DFT results

Al2Ga3As5 in Imm2 was studied in PET-OMat-S+D3(BJ) (machine-learned potential), where its cell volume equals 457.5 Å³ and its number of formula units Z equals 2.